At the r²SCAN+U level, RhMoO4 in Cmmm, No. 65 (remark: the magnetic order is undecided) shows a total spin moment of 1.03 μB/formula unit.

At the r²SCAN+rVV10 level, SbTeI in C2/m, No. 12 shows a magnetic moment per formula unit of 0.00 μB.

According to r²SCAN+rVV10, CsBaBr3 in R3c, No. 161 has a net magnetic moment of 0.00 μB per formula unit.

At the r2SCAN level, GeSiSb2As2 in Pbam, No. 55 shows a net moment of 0.00 μB/formula unit.

According to r2SCAN, hydroxylborite (Mg3(BO3)(OH)3) has a magnetic moment per formula unit of 0.00 μB.

According to PBEsol+U, MgCr2O4 in I41/amd, No. 141 has a total spin moment of 0.00 μB per formula unit.

According to r²SCANh, LiTl7Ti8W8O40F8 in Cm, No. 8 has a total spin moment per formula unit of 0.00 μB.

At the r2SCAN level, CaLu2ZrS6 in C2/m shows a total spin moment of 0.00 μB per formula unit.

At the r²SCAN+rVV10 level, MgAl2SiN4 in Cmc21, No. 36 shows a total magnetic moment of 0.00 μB/formula unit.

At the r²SCANh level, Si2SeS3 in P21, No. 4 shows a magnetic moment of 0.00 μB per formula unit.

At the r2SCAN level, CoNiPd2 in P4/mmm, No. 123 shows a net moment of 3.55 μB/formula unit.

At the r2SCAN level, PbFCl-type LaSeF in P4/nmm shows a magnetic moment of 0.00 μB per formula unit.

At the r²SCAN+U level, BiFeWO6 in Pna21 shows a total magnetic moment per formula unit of 0.00 μB.

At the PBEsol+SOC level, Mn2CoGa in F-43m, No. 216 shows a magnetic moment of 7.28 μB per formula unit.

At the r2SCAN level, Pb2(BO3)F in Cm, No. 8 shows a total spin moment of 0.00 μB per formula unit.

According to r2SCAN, YbNi4Au in F-43m, No. 216 (remark: 4f moments left out) has a magnetic moment per formula unit of 2.08 μB.